Simulation summary

crystal  symmetry  measured  method  result
BaCN2  #166  -  r2SCAN  calculated least direct gap 4.19 eV
MgTiO3  I4/mcm  MgTiO3 (R-3): band gap = 3.7 eV (298 K)  HSE06  calculated least direct gap 3.85 eV; calculated band gap with spin-orbit coupling 3.73 eV